DFT results

Compound	Symmetry	Method	Cell volume V (hexagonal axes, Z = 3) [Å³]
Mg2Sn3	R-3m, #166	HSE06	369.7